Crystal & Space group & System & Functional & Energy in LDA above the lower structure in its try's report [meV per atom] \\
\hline
CaBe2N2 & P-3m1 & compare: structure & LDA against the same structure & 36 \\